First-principles data

According to r2SCAN meta-GGA, Zn3FeSe3S (space group Pmm2) has a volume of the unit cell of 175.0 Å³ and a number of formula units Z of 1.

At the r2SCAN meta-GGA level, AlBNP (space group P3m1) shows a volume of the unit cell of 45.80 Å³ and a number of atoms in the cell of 4.

According to PBE+D3(BJ), Sb4Se3Te3 (space group Pm, #6) has a volume of the unit cell of 585.5 Å³ and a number of formula units Z of 2.

At the DFT (PBEsol) level, La2CoIn8 (space group P4/mmm) shows a volume of the unit cell of 263.2 Å³, a number of formula units Z of 1 and a volume per atom of 23.93 Å³.

At the DFT (PBEsol) level, La3Y3IrGa2 (space group P-62m) shows a volume of the unit cell (9 atoms) of 240.2 Å³.

At the r2SCAN+rVV10 level, Cs3Te (space group I-42m, #121) shows a volume of the unit cell (Z = 8) of 1932 Å³ and a volume per atom of 60.37 Å³.

At the r2SCAN meta-GGA level, Na2GeWO6 (space group R-3, #148) shows a volume of the unit cell (hexagonal axes) of 315.3 Å³ and a number of atoms in the cell of 30.

At the LAK level, Cs2ThF6 (space group P-62m, #189) shows a volume of the unit cell (9 atoms) of 174.7 Å³.